Simulation summary

tetragonal NiRh4Ir5 in P4/mmm | r2SCAN | energy above hull: 26 meV/atom | cohesive energy: 6.20 eV/atom | states at Fermi level: 1.06 per eV per atom | unenhanced Sommerfeld coefficient: 25.1 mJ/(mol K²) | density: 17.43 g/cm³ | formation energy with spin-orbit coupling: -0.014 eV/atom
orthorhombic LiMnO4 in Cmcm | r2SCAN | isochoric heat capacity (50 K): 21.0 J/(mol K) | isochoric heat capacity (100 K): 49.2 J/(mol K) | isochoric heat capacity (200 K): 87.0 J/(mol K) | isochoric heat capacity (298 K): 106.8 J/(mol K) | isochoric heat capacity (600 K): 133.2 J/(mol K) | isochoric heat capacity (1000 K): 142.8 J/(mol K)
trigonal LiAcPd2Ge2 in P-3m1 | r2SCAN | energy above hull: 0.0 meV/atom | cohesive energy: 4.30 eV/atom | states at Fermi level: 0.40 per eV per atom | unenhanced Sommerfeld coefficient: 5.58 mJ/(mol K²) | density: 8.34 g/cm³ | formation energy with spin-orbit coupling: -0.791 eV/atom
corundum V2O3 in R-3c, -2% biaxial strain in the (10-10) plane | PBEsol+DMFT | electronic heat capacity coefficient γ: 33.720 mJ/(mol K²)
tetragonal CaMgSb in I4/mmm | PET-OMAD-S (machine-learned potential) | lowest optical phonon at the zone centre (negative if imaginary): 75.86 cm⁻¹ | mean linear thermal expansion coefficient at 300 K: 18.71 10⁻⁶/K | mean Grüneisen parameter at 300 K: 1.622 | heat capacity at constant pressure at 300 K: 73.29 J/(mol K) | entropy at 298.15 K: 107.46 J/(mol K)
Ta5RuRh4 in P4/mmm | r2SCAN | energy above hull: 58 meV/atom | cohesive energy: 7.23 eV/atom | states at Fermi level: 0.81 per eV per atom | unenhanced Sommerfeld coefficient: 19.1 mJ/(mol K²) | density: 15.02 g/cm³ | formation energy with spin-orbit coupling: -0.452 eV/atom
orthorhombic Ca2Zn10Al in Pnnm | r2SCAN | energy above hull: 60 meV/atom | cohesive energy: 1.93 eV/atom | states at Fermi level: 0.25 per eV per atom | unenhanced Sommerfeld coefficient: 7.5 mJ/(mol K²) | density: 5.48 g/cm³
beta-ZrSi | r2SCAN | energy above hull: 0.0 meV/atom | cohesive energy: 6.16 eV/atom | states at Fermi level: 0.24 per eV per atom | unenhanced Sommerfeld coefficient: 1.14 mJ/(mol K²) | density: 5.62 g/cm³ [experimental value: ZrSi (phase not stated): density 5.56 g/cm³ (X-ray)]
PdPt5Zn2 in Pbam | r2SCAN | energy above hull: 12 meV/atom | cohesive energy: 4.79 eV/atom | states at Fermi level: 0.98 per eV per atom | unenhanced Sommerfeld coefficient: 18.48 mJ/(mol K²) | density: 17.08 g/cm³ | formation energy with spin-orbit coupling: -0.339 eV/atom
orthorhombic La3Fe2Cu2Si4 in Immm | r2SCAN | energy above hull: 49 meV/atom | cohesive energy: 4.91 eV/atom | states at Fermi level: 0.49 per eV per atom | unenhanced Sommerfeld coefficient: 12.8 mJ/(mol K²) | density: 5.97 g/cm³
skutterudite CeFe4P12 | r2SCAN | vibrational entropy (50 K): 10 J/(mol K) | vibrational entropy (100 K): 53 J/(mol K) | vibrational entropy (200 K): 190 J/(mol K) | vibrational entropy (298 K): 316 J/(mol K) | vibrational entropy (600 K): 583 J/(mol K) | vibrational entropy (1000 K): 792 J/(mol K)
lonsdaleite (C) in P63/mmc | PET-OMAD-S (machine-learned potential) | mean linear thermal expansion coefficient at 300 K: 1.061 10⁻⁶/K | mean Grüneisen parameter at 300 K: 0.702 | heat capacity at constant pressure at 300 K: 6.603 J/(mol K) | entropy at 298.15 K: 2.581 J/(mol K) [experimental value: C (diamond, Fd-3m): linear thermal expansion coefficient 1 10⁻⁶/K (298 K), Grüneisen parameter 1.1 (298 K, from expansion); C (graphite): heat capacity 8.52 J/(mol K) (industrial graphite); C (graphite, P63/mmc): standard entropy 5.69 J/(mol K) (298 K)]
hexagonal NaBC in P63/mmc | first-order quasi-harmonic phonons in HSE06 (with r²SCAN's k-mesh correction) | Reuss bulk modulus at 300 K by HSE06: 123.4 GPa | mean linear thermal expansion from 300 to 1000 K by HSE06: 10.8 10⁻⁶/K | mean linear thermal expansion at 300 K by HSE06: 8.5 10⁻⁶/K | mean Grüneisen parameter at 300 K by HSE06: 1.26 | heat capacity at constant pressure at 300 K by HSE06: 44.4 J/(mol K) | thermal pressure coefficient at 300 K by HSE06: 3.19 MPa/K
CGeSi4 in Imm2 | r2SCAN | lowest optical phonon at the zone centre (negative if imaginary): 112.2 cm⁻¹ | mean linear thermal expansion coefficient at 300 K: 3.138 10⁻⁶/K | mean Grüneisen parameter at 300 K: 0.553 | heat capacity at constant pressure at 300 K: 116.22 J/(mol K) | entropy at 298.15 K: 112.62 J/(mol K)
rhombohedral ZnAuO2 in R-3m | r2SCAN | energy above hull: 95 meV/atom | cohesive energy: 3.45 eV/atom | states at Fermi level: 0.65 per eV per atom | unenhanced Sommerfeld coefficient: 6.16 mJ/(mol K²) | density: 10.07 g/cm³ | formation energy with spin-orbit coupling: -0.820 eV/atom
rhombohedral ordered Ca2Ge0.5Si0.5 in R-3m | r2SCAN | isochoric heat capacity (50 K): 20.4 J/(mol K) | isochoric heat capacity (100 K): 48.6 J/(mol K) | isochoric heat capacity (200 K): 66.3 J/(mol K) | isochoric heat capacity (298 K): 70.8 J/(mol K) | isochoric heat capacity (600 K): 73.8 J/(mol K) | isochoric heat capacity (1000 K): 74.4 J/(mol K)
Zr6VSb2 in P-62m | r2SCAN | energy above hull: 18 meV/atom | cohesive energy: 5.37 eV/atom | states at Fermi level: 0.76 per eV per atom | unenhanced Sommerfeld coefficient: 16.20 mJ/(mol K²) | density: 7.06 g/cm³ | formation energy with spin-orbit coupling: -0.495 eV/atom
KY2Ti2O5S2 in P4/mmm | r2SCAN | energy above hull: 47 meV/atom | cohesive energy: 6.24 eV/atom | states at Fermi level: 0.21 per eV per atom | unenhanced Sommerfeld coefficient: 5.9 mJ/(mol K²) | density: 3.72 g/cm³
Sc2Al in P63/mmc | r2SCAN | energy above hull: 0.0 meV/atom | cohesive energy: 4.26 eV/atom | states at Fermi level: 0.90 per eV per atom | unenhanced Sommerfeld coefficient: 6.39 mJ/(mol K²) | density: 3.04 g/cm³
tetragonal Ti2FeIr2PdAl2 in P-4m2, -1% biaxial strain in the (001) plane | PBEsol+DMFT | electronic heat capacity coefficient γ: 16.144 mJ/(mol K²)
orthorhombic SrYO(BO3) in Pnma | r2SCAN | vibrational entropy (50 K): 8.4 J/(mol K) | vibrational entropy (100 K): 33.6 J/(mol K) | vibrational entropy (200 K): 88.2 J/(mol K) | vibrational entropy (298 K): 133.7 J/(mol K) | vibrational entropy (600 K): 231.7 J/(mol K) | vibrational entropy (1000 K): 314.3 J/(mol K)
orthorhombic ZrTi3Fe4H4 in Fmm2 | PBEsol+DMFT | electronic heat capacity coefficient γ: 23.84 mJ/(mol K²)
monoclinic BaSrSiS4 in P21/m | r²SCAN+rVV10 | isochoric heat capacity (50 K): 51.8 J/(mol K) | isochoric heat capacity (100 K): 98.7 J/(mol K) | isochoric heat capacity (200 K): 139.3 J/(mol K) | isochoric heat capacity (298 K): 155.4 J/(mol K) | isochoric heat capacity (600 K): 168.7 J/(mol K) | isochoric heat capacity (1000 K): 172.2 J/(mol K)
orthorhombic Mg2Ag8Zn in Imm2 | r2SCAN | energy above hull: 72 meV/atom | cohesive energy: 2.57 eV/atom | states at Fermi level: 0.31 per eV per atom | unenhanced Sommerfeld coefficient: 8.0 mJ/(mol K²) | density: 8.34 g/cm³